First-principles data

| Crystal | Symmetry | Case | Functional | Remark | Result |
|---|---|---|---|---|---|
| monoclinic Ba$_8$Ge$_2$P | C2/m | - | r²SCAN | - | magnetic moment 0.18 μB/atom |
| wurtzite-stannite Ag$_2$ZnSiS$_4$ | - | $\mathrm{V_{Ag}}$, in the growth limit that most favours this defect | r2SCAN with HSE06 band edges | further charges may be stable | formation energy with Fermi level in mid gap -0.14 eV |
| alpha-Cu3V2O8 | P-1 | at 300 K | r²SCAN | - | median free path (heat carriers) 10 nm; median speed (heat carriers) 2.4 km/s; median lifetime (heat carriers) 4.1 ps |
| cubic KHgF$_3$ | Pm$\bar{3}$m | holes | r2SCAN with spin–orbit coupling | The undoped crystal's own electrons and holes change the coefficient by 10 μV/K or more up to 10¹⁸ per cm³ at 900 K, and the second set's often at heavier doping and lower temperature too. Those values hang on the gap, and on giving electrons and holes the same relaxation time. r2SCAN usually makes a gap too narrow. HSE06 gives these bands a gap of 2.16 eV | Seebeck coefficient at 300 K (doping 1e+18 per cm³) 681 μV/K; Seebeck coefficient at 300 K (doping 1e+19 per cm³) 482 μV/K; Seebeck coefficient at 300 K (doping 1e+20 per cm³) 284 μV/K; Seebeck coefficient at 300 K (doping 1e+21 per cm³) 92 μV/K |
| trigonal SrGeSeO$_6$ | P312 | 600 K | r²SCAN | - | cubic forces at classical thermal displacements percent of harmonic 16; four phonon percent of heat carrying phonons scattering 9; tunnelling percent of conductivity 7 |
| monoclinic Li$_3$BO$_3$ | P2$_1$/c | 300 K | r²SCAN | - | frequency below which heat is carried (50%) 86 cm-1; frequency below which heat is carried (90%) 219 cm-1 |
| Cr2(CN2)3 | R-3c | - | r²SCAN | - | electron mass (in the ab plane) 8.1 m_e; electron mass (along c) 1.1 m_e |
| orthorhombic CdBeS$_2$ | Pna2$_1$ | - | r²SCAN | signs depend on the cell's orientation | piezoelectric stress coefficient (e15) 0.17 C/m²; piezoelectric stress coefficient (e24) 0.13 C/m²; piezoelectric stress coefficient (e31) 0.17 C/m²; piezoelectric stress coefficient (e32) 0.21 C/m²; piezoelectric stress coefficient (e33) -0.25 C/m² |
| hexagonal delafossite CuScO$_2$ | - | - | r2SCAN+U+rVV10 | - | formation energy -2.67 eV/atom |
| LaCrO4Br | C2/m | - | r²SCAN | - | theoretical least direct gap 1.23 eV |
| Y2CS | R-3m | at 300 K | r²SCAN | - | cubic forces at classical thermal displacements percent of harmonic 13; four phonon percent of heat carrying phonons scattering 6; tunnelling percent of conductivity 1 |
| Tl3Zn2VF9 | P-3m1 | - | r2SCAN+U | - | mean spins with what they induce (V) 3 μB |
| tetragonal Sr$_3$Mg$_4$ | I4/mmm | - | r²SCAN | - | absorption of a small sphere in water (400 to 700 nm) 29 μm²/μm³; absorption of a small sphere in water (700 to 1350 nm) 5.4 μm²/μm³ |
| monoclinic Ta$_4$WC$_5$ | C2/m | - | HSE06 | - | density of states within about 0.2 eV of the Fermi level 0.264 states/eV per atom |
| rhombohedral Na$_3$YCl$_6$ | R$\bar{3}$ | - | HSE06+BSE | - | binding energy of the lowest direct exciton 2.062 eV; energy of the lowest bright exciton 5.204 eV; refractive index at 589 nm with excitons 1.784 |
| cubic ScNbRuRh | F$\bar{4}$3m | - | r²SCAN | - | reflectance (450 nm) 49 %; reflectance (550 nm) 49 %; reflectance (633 nm) 50 %; reflectance (650 nm) 51 % |
| tetragonal Sr$_2$SnGeP$_4$ | I$\bar{4}$ | - | WC | - | electron effective mass 0.51 m_e |
| monoclinic SrCuBiSe$_3$ | P2$_1$/m | - | PBEsol | - | lowest optical phonon at the zone centre (negative if imaginary) 35.86 cm⁻¹ |
| rhombohedral ZnIn$_2$Bi | R3m | - | r2SCAN+rVV10 | - | formation energy 0.07 eV/atom |
| triclinic C$_{10}$H$_{12}$O$_{14}$Y$_2$ | P$\bar{1}$ | holes | HSE06 with spin–orbit coupling | The holes are so heavy that they may hop rather than move in bands, which the calculation assumes | Seebeck coefficient at 900 K (doping 1e+18 per cm³) 751 μV/K; Seebeck coefficient at 900 K (doping 1e+19 per cm³) 553 μV/K; Seebeck coefficient at 900 K (doping 1e+20 per cm³) 354 μV/K; Seebeck coefficient at 900 K (doping 1e+21 per cm³) 152 μV/K |
| hexagonal La$_2$Pd$_2$GeP | P$\bar{6}$m2 | - | r²SCAN | - | resistivity times mean free path along worst axis 66.9 ×10⁻¹⁶ Ω m² |
| CaPdP | P-6m2 | - | r²SCAN | - | bulk modulus 87 GPa |
| NbSiO4 | I41/amd | at 300 K | r²SCAN | - | frequency below which heat is carried in 100 nm grains (50%) 137 cm-1; frequency below which heat is carried in 100 nm grains (90%) 286 cm-1 |
| tetragonal LaRh$_2$GaSb | P4/nmm | - | r²SCAN | - | quadrupole coupling size (Ga) 2.51 MHz; highest NQR line (Ga) 1.25 MHz; field gradient Vzz (Sb) -3.77 ×10²¹ V/m²; field gradient's asymmetry (Sb) 0.00; quadrupole coupling size (Sb) 49.6 MHz; highest NQR line (Sb) 14.9 MHz |